Task: estimate the B3LYP result for orthorhombic Be1 Ge2 Hg1 P4 (Fmm2, #42).
Answer: calculated band gap 1.35 eV

Task: estimate the hybrid DFT (HSE06) result for KHgCrCl6 (P-31c).
Answer: calculated band gap 3.93 eV

Task: estimate the r2SCAN+rVV10 result for triclinic C4H4ClCuN2S (P-1, #2).
Answer: calculated band gap 1.15 eV

Q: What does HSEsol give for trigonal S5 Se1 Sn3 (P31m, #157) (under biaxial strain of -1.5% in the (0001) plane)?
A: The calculated band gap is 1.99 eV.